Simulation summary

ScSbSeTe2 (C2/m); rVV10; m_e* 0.62 mₑ
Li3Np2TiS6 (C2/m); r²SCAN; m_e* 0.61 mₑ
La2Fe2S5 (Cmc21); r²SCAN; m_e* 3.50 mₑ
MnOSe (Pnma); r2SCAN+rVV10; m_e* 0.92 mₑ
Na7O2Br3 (I4/mmm); r²SCAN; m_e* 0.35 mₑ
Tl5GaCl8 (F-43m); r2SCAN+rVV10; m_e* 2.10 mₑ
C6H18SSi2 (C2/c), at 8 GPa; r2SCAN+D3(BJ); m_e* 0.58 mₑ
Sr2LuIn3O8 (R-3m); r2SCAN+rVV10; m_e* 0.32 mₑ
tantalum pentoxide (P2/m); r²SCAN; m_e* 0.86 mₑ
Li4FeZrO6 (C2); r2SCAN+U; m_e* 4.30 mₑ
InGaCrF6 (C2); r2SCAN+U; m_e* 2.70 mₑ
BiInSe3 (Pnma); GAM; m_e* 0.39 mₑ
Yb2CN2Cl2 (C2/m); r²SCAN; m_e* 1.03 mₑ
ScSeCl (P42/mmc); r2SCAN+rVV10; m_e* 0.62 mₑ
HgCdO2 (C2/m); r²SCAN; m_e* 0.37 mₑ
double perovskite strontium yttrium ruthenate; r²SCAN; m_e* 1.00 mₑ
KH2PO4 (Cc); r²SCAN; m_e* 0.54 mₑ
CsGeTaS5 (P-1); r2SCAN+rVV10; m_e* 0.57 mₑ
Be2CuGaSe4 (I-42m); LDA; m_e* 0.15 mₑ
strontium orthogermanate (P21/c); r²SCAN; m_e* 0.42 mₑ
LiV4O10 (P1); r2SCAN+U; m_e* 3.70 mₑ
SeO2 (Cc); r2SCAN+rVV10; m_e* 1.80 mₑ
GaAl3SbAs3 (Pmm2); LDA (remark: doubtful); m_e* 0.15 mₑ
FeN2F2 (C2/m); r2SCAN+rVV10; m_e* 41.00 mₑ
C7H4Ag2O6S (C2/c); r2SCAN+rVV10; m_e* 3.90 mₑ
K2Cu2ZrTe4 (C222); r2SCAN+rVV10; m_e* 0.64 mₑ
RbSrVBr6 (P-31c); r2SCAN+U+rVV10; m_e* 9.30 mₑ
Hf2Ge2TiO10 (R3m), on the lattice of Hf2Zr2TiO10; r²SCAN; m_e* 0.92 mₑ
LaPb2TaO6 (I4/m); GGA-PBEsol; m_e* 0.33 mₑ
Zr3TiO8 (P-43m), -2.4% biaxial strain in the (001) plane; MN15-L (remark: doubtful); m_e* 2.62 mₑ
SrLaCu2AmO6 (I4mm); r²SCAN; m_e* 2.00 mₑ
NiFe2(PO4)2 (P21); r2SCAN+U; m_e* 9.80 mₑ